Computed values

According to r²SCAN with HSE06 band edges, europium at the calcium position (Eu(Ca)) in Ca2LaNbO6 (space group R3, rhombohedral) (site 3a at 0 0 0) has an emission width at 300 K (hole capture at charge 0) of 0.57 eV.